DFT results

crystal	symmetry	functional	result
Ni$_2$Hf$_6$N	C2/m	r2SCAN meta-GGA	V$_{zz}$(Ni) 5.88 ×10²¹ V/m²; asymmetry parameter of the electric field gradient at Ni 0.69; magnitude of the Ni quadrupole coupling constant 23.0 MHz; Ni NQR frequency ν$_{NQR}$ (highest line) 12.4 MHz; V$_{zz}$(N) -0.45 ×10²¹ V/m²; asymmetry parameter of the electric field gradient at N 0.23
Al$_6$CuCa	P4/mmm	r2SCAN meta-GGA	V$_{zz}$(Ca) 1.19 ×10²¹ V/m²; asymmetry parameter of the electric field gradient at Ca 0.00; magnitude of the Ca quadrupole coupling constant 1.17 MHz; Ca NQR frequency ν$_{NQR}$ (highest line) 0.251 MHz; V$_{zz}$(Cu) -0.76 ×10²¹ V/m²; asymmetry parameter of the electric field gradient at Cu 0.00
Pt$_6$CoMn	P4/mmm	r2SCAN meta-GGA	V$_{zz}$(Mn) -0.04 ×10²¹ V/m²; asymmetry parameter of the electric field gradient at Mn 0.00; V$_{zz}$(Co) -2.71 ×10²¹ V/m²; asymmetry parameter of the electric field gradient at Co 0.00
InTa$_3$C	Cmcm	r2SCAN meta-GGA	V$_{zz}$(In) 18.0 ×10²¹ V/m²; asymmetry parameter of the electric field gradient at In 0.62; magnitude of the In quadrupole coupling constant 336 MHz; In NQR frequency ν$_{NQR}$ (highest line) 54.3 MHz; V$_{zz}$(C) 1.47 ×10²¹ V/m²; asymmetry parameter of the electric field gradient at C 0.15
EuRb$_2$Cl$_5$	Pnma	r²SCAN+rVV10	V$_{zz}$(Rb) -2.11 ×10²¹ V/m²; asymmetry parameter of the electric field gradient at Rb 0.99; magnitude of the Rb quadrupole coupling constant 6.83 MHz; Rb NQR frequency ν$_{NQR}$ (highest line) 3.93 MHz
In3AsSe2S	Pmn21	r²SCAN+rVV10	V$_{zz}$(As) -3.04 ×10²¹ V/m²; asymmetry parameter of the electric field gradient at As 0.37; magnitude of the As quadrupole coupling constant 22.9 MHz; As NQR frequency ν$_{NQR}$ (highest line) 11.7 MHz; V$_{zz}$(S) -8.81 ×10²¹ V/m²; asymmetry parameter of the electric field gradient at S 0.14
NbHf$_3$C$_4$	R-3m	r2SCAN meta-GGA	V$_{zz}$(Nb) -2.96 ×10²¹ V/m²; asymmetry parameter of the electric field gradient at Nb 0.00; magnitude of the Nb quadrupole coupling constant 22.9 MHz; Nb NQR frequency ν$_{NQR}$ (highest line) 3.81 MHz
C$_{10}$H$_8$Br$_2$CdN$_2$	Pban	r²SCAN+rVV10	V$_{zz}$(N) -6.99 ×10²¹ V/m²; asymmetry parameter of the electric field gradient at N 0.23; magnitude of the N quadrupole coupling constant 3.46 MHz; N NQR frequency ν$_{NQR}$ (highest line) 2.79 MHz; V$_{zz}$(Cd) -7.96 ×10²¹ V/m²; asymmetry parameter of the electric field gradient at Cd 0.12